Calculated properties

KRbTe in F-43m
functional: WC
atomic volume: 47.6 Å^3/atom

BaSrHgGe in No. 131
functional: r2SCAN
atomic volume: 32.2 Å^3/atom